We ran DFT (r2SCAN) on LaNRu<sub>2</sub>Si<sub>2</sub> (I4/mmm) and found that its reflectance at 450 nm is 42 %, its reflectance at 550 nm is 40 %, its reflectance at 633 nm is 40 % and its reflectance at 650 nm is 39 %.